Simulation summary

Crystal  Space group  Functional  Result
La5Co  C2/m  r²SCAN  convex hull distance ΔE$_{hull}$ 92 meV atom⁻¹; cohesive energy 4.01 eV/atom; total DOS at the Fermi energy 1.01 per eV per atom; bare linear specific-heat coefficient γ$_{b}$ 14.28 mJ/(mol K²); mass per unit volume 6.38 g cm⁻³
CuMg2GaS4  I-42m  r²SCAN  isochoric heat capacity C$_{V}$ at T = 50 K 42.4 J/(mol K); isochoric heat capacity C$_{V}$ at T = 100 K 94.4 J/(mol K); isochoric heat capacity C$_{V}$ at T = 200 K 154.4 J/(mol K); isochoric heat capacity C$_{V}$ at T = 298 K 176.8 J/(mol K); isochoric heat capacity C$_{V}$ at T = 600 K 193.6 J/(mol K); isochoric heat capacity C$_{V}$ at T = 1000 K 197.6 J/(mol K)